Simulation summary

compound  symmetry  system  method  remark  ΔV/V [%]
triclinic C50H60N4S2  No. 2  at 2 GPa  r2SCAN+D3(BJ)  doubtful: two programs disagree under rVV10  -11.22